Calculated properties

- orthorhombic Pt5CoNb2 (space group No. 38): r2SCAN g(EF) 0.38 per eV per atom
- monoclinic B2BrI5 (space group No. 6), under an applied pressure of 2 GPa: optB88-vdW min. optical phonon freq. at Γ (imag. as negative) 43.46 cm^-1
- monoclinic ZrIn7Cu16O32 (space group No. 5): r2SCAN+U ρ 6.97 g/cc, E_compound − E_competing phases 41 meV atom⁻¹, DOS(EF) 0.13 per eV per atom
- Al2Ga2Se3STe2 (space group Cm), 1 + 1 superlattice: HSE06 V/N 28.3 A^3/atom
- AlWO4 (space group C2/m), (20-1) surface: r2SCAN+U surface ionization potential (IP) 6.08 eV
- MnPSe3 (space group R-3): LAK (remark: in its own antiferromagnetic order) total magnetic moment per atom 0.00 μB/atom
- amorphous Si0.5Al0.34Y0.16Ox: r2SCAN with HSE06's shift (remark: a learned potential made the glass) theoretical E_Tauc 6.52 eV, RI at 633 nm 1.615
- triclinic Bi2B8O15 (space group No. 2), holes: r2SCAN with spin–orbit coupling S at carrier concentration 1e+18 cm⁻³ and T = 300 K 555 μV/K, S at carrier concentration 1e+19 cm⁻³ and T = 300 K 357 μV/K, S at carrier concentration 1e+20 cm⁻³ and T = 300 K 163 μV/K, S at carrier concentration 1e+21 cm⁻³ and T = 300 K 37 μV/K
- (100)-oriented tetragonal MnNbLaGe2 surface (space group No. 119), slab thickness = 4.0 Å: HSE06 (remark: doubtful: it includes the strain energy of another functional's geometry) surface energy per unit area 1.66 J m⁻²
- tetragonal Ga5AgSe8 (space group No. 111), evaluated at temperature T = 300 K: r2SCAN+rVV10 phonon frequency at 50% of cumulative κ_lat (grain size 100 nm) 54 cm^-1, phonon frequency at 90% of cumulative κ_lat (grain size 100 nm) 95 cm^-1
- tetragonal Sr2RaF6 (space group No. 139): HSE06 theoretical Eg (direct) 8.24 eV, theoretical band gap with SOC 7.77 eV, theoretical Eg^dir (with SOC) 8.05 eV
- Fr5NbO4F2 (space group Amm2): r2SCAN+rVV10 convex hull distance ΔE_hull 31 meV atom⁻¹, ρ 6.64 g/cc, DFT+SOC formation energy -2.491 eV atom⁻¹
- Cu3NbTe3Se (space group R3m), holes: HSE06 with spin–orbit coupling maximum power factor divided by relaxation time at 300 K 4.8 ×10¹⁰ W/(m K² s), maximum power factor divided by relaxation time at 600 K 16 ×10¹⁰ W/(m K² s), maximum power factor divided by relaxation time at 900 K 28 ×10¹⁰ W/(m K² s)
- zinc-blende CaO: r2SCAN formation energy per atom -2.97 eV atom⁻¹; vs measured: CaO (Fm-3m): formation enthalpy -635.09 kJ/mol, or -3.2911 eV/atom
- monoclinic Cs2NaMnC6N6 (space group No. 14): r2SCAN rms displacement of N along the a axis at 298 K 0.217 angstrom, square root of the b-axis mean-square displacement of N at 298 K 0.210 angstrom, rms displacement of N along c at 298 K 0.209 angstrom
- (01-18)-oriented rhombohedral Zn7Ta6 surface (space group No. 166): r2SCAN work function Φ 4.36 eV
- CrRhPt14 (space group P4/mmm): r2SCAN 11 component of the elastic stiffness tensor in Voigt notation 379 GPa, 12 component of the elastic stiffness tensor in Voigt notation 184 GPa, 13 component of the elastic stiffness tensor in Voigt notation 215 GPa, 33 component of the elastic stiffness tensor in Voigt notation 336 GPa, 44 component of the elastic stiffness tensor in Voigt notation 84.2 GPa, 66 component of the elastic stiffness tensor in Voigt notation 62.8 GPa
- hexagonal Ga3PdLa3Si2 (space group No. 189): r2SCAN shear modulus 49 GPa, elastic modulus (E) 123 GPa
- monoclinic ZnLa2O4 (space group No. 12): r2SCAN theoretical volume deformation potential of the minimum direct band gap -2.79 eV, bulk modulus under hydrostatic loading 101 GPa
- orthorhombic Zn8Co3Sc3 (space group No. 71): r2SCAN μ0M 0.25 T, spin polarization at EF 8 %
- Hf3CBi (space group Cmcm): r2SCAN V/N 18.8 A^3/atom
- iridarsenite (IrAs2): r2SCAN highest phonon frequency ω_max 318 cm^-1, mean phonon frequency 201 cm^-1, Debye temperature from the first moment of the phonon density of states 385 K, widest gap in the phonon density of states 0 cm^-1, ZPE 37.3 meV atom⁻¹, specific heat at constant volume at 298 K 0.201 J/(g K)
- monoclinic BiAgO2 (space group No. 11): r2SCAN+rVV10 formation energy per atom -0.88 eV atom⁻¹
- MgSn3 (space group I4/mmm): r2SCAN number of 5s electrons per tin atom in filled states 1.7, Sn 5s-band center vs. EF (occupied states) -6.73 eV, number of 5p electrons per tin atom in filled states 2.6, Sn 5p-band center vs. EF (occupied states) -3.33 eV